Computed values

1. Zr3TiBi2As2 (space group P3m1), on the lattice of Zr3TiBi2P2: LDA calculated band gap 0.00 eV
2. Zr<sub>4</sub>AsN<sub>3</sub> (space group P6<sub>3</sub>/mmc, No. 194): r²SCAN reflectance (450 nm) 59 %, reflectance (550 nm) 69 %, reflectance (633 nm) 73 %, reflectance (650 nm) 74 %